Simulation summary

Within LDA, CoFe [P-6m2] is found to have a unit cell volume (Z = 1) of 19.26 Å³.